Calculated properties

Crystal & Symmetry & Case & Method & Result \\
\hline
Cs$_2$ZrF$_6$ (caesium hexafluorozirconate) & P$\bar{3}$m1, trigonal & Cr replacing Zr, in the growth limit that most favours this defect & r²SCAN with HSE06 band edges & formation energy at the VBM for charge state +1 -2.44 eV; formation energy at the VBM for charge state -1 4.87 eV; formation energy at the VBM for charge state -2 13.93 eV \\
CuBS2 & I-42d & Si on B's site, in the growth that favours it most & r²SCAN with HSE06 band edges & formation energy at the VBM for charge state +1 0.18 eV; formation energy at the VBM for charge state 0 2.75 eV; formation energy at the VBM for charge state -1 5.05 eV \\
C$_{10}$H$_6$N$_2$O$_4$ & P$\bar{1}$, triclinic & Cl replacing O, 2i site at (0.29, 0.43, 0.92), in equilibrium with the host's decomposition products & r²SCAN+rVV10 with HSE06 band edges & formation energy at the VBM for charge state +1 0.16 eV; formation energy at the VBM for charge state 0 0.82 eV; formation energy at the VBM for charge state -1 3.56 eV \\
ordered ZnTe$_{0.25}$Se$_{0.75}$ & P$\bar{4}$3m, cubic & Se-site vacancy, in the growth limit that most favours this defect & r²SCAN+rVV10 with HSE06 band edges & formation energy at the VBM for charge state +2 0.01 eV; formation energy at the VBM for charge state +1 1.50 eV; formation energy at the VBM for charge state 0 2.05 eV; formation energy at the VBM for charge state -1 3.93 eV; formation energy at the VBM for charge state -2 5.50 eV \\